{"compound": "ordered Ba₀.₅Sr₀.₅Se₀.₇₅Te₀.₂₅", "space_group": "I4/mmm, no. 139", "method": "hybrid DFT (HSE06)", "VRH shear modulus G [GPa]": 23.29, "modulus of elasticity (Hill average) [GPa]": 57.97, "elastic stiffness coefficient c11 [GPa]": 84.53, "elastic stiffness coefficient c12 [GPa]": 12.77, "elastic stiffness coefficient c13 [GPa]": 13.88, "elastic stiffness coefficient c33 [GPa]": 90.50}
{"compound": "MoSeTe", "space_group": "R3m", "method": "PBEsol+DMFT", "largest paramagnetic-state d-shell local moment at long times [μB]": 0.028, "largest instantaneous d-electron local moment [μB]": 1.780}
{"compound": "wurtzite CdS", "space_group": "P63mc", "system": "started as wurtzite", "method": "SevenNet-l3i5 (machine-learned potential)", "ΔE relative to P3m1 [meV per atom]": 3.55}
{"compound": "chalcopyrite copper indium sulfide", "space_group": "I4̄2d, no. 122", "system": "missing S atom, growth conditions most conducive to defect formation", "method": "r2SCAN with HSE06 band edges", "defect formation energy E^f for a mid-gap Fermi level [eV]": 1.03}
{"compound": "Sr2IrAuC", "space_group": "P4/mmm", "method": "hybrid DFT (HSE06)", "N(E) within ~0.4 eV of E_F [states/eV per atom]": 0.293}
{"compound": "C2H5KN3O3PS2", "space_group": "P-1", "system": "holes", "method": "HSE06 with spin–orbit coupling", "remark": "The holes are so heavy that they may hop rather than move in bands, which the calculation assumes", "peak relaxation-time-normalized power factor at 300 K [×10¹⁰ W/(m K² s)]": 3.4, "peak relaxation-time-normalized power factor at 600 K [×10¹⁰ W/(m K² s)]": 3.0, "peak relaxation-time-normalized power factor at 900 K [×10¹⁰ W/(m K² s)]": 2.6}
{"compound": "indium(III) antimonide", "space_group": "Pmna, no. 53", "method": "DFT-PBEsol", "N(E) within ~0.4 eV of E_F [states/eV per atom]": 0.507}
{"compound": "Ho/CdTe(110) Schottky contact", "method": "r2SCAN with HSE06 band edges", "remark": "this method failed a lab check: a barrier's change between two contacts on one III–V crystal; this method failed a lab check: a barrier's change between two nitrides or other such compounds on Si or Ge; 4f levels left out", "n-type barrier height [eV]": -0.17, "p-type barrier height [eV]": 1.42}